Calculations on TiSiC2 [P63mc, no. 186] with SevenNet-0 (machine-learned potential) yield a conventional cell volume of 92.77 Å³ and a number of atoms in the cell of 8.

Calculations on MgFe2As2 [P2/c, no. 13] with DFT-r2SCAN yield a conventional cell volume (Z = 2) of 177.6 Å³ and a volume per atom of 17.76 Å³.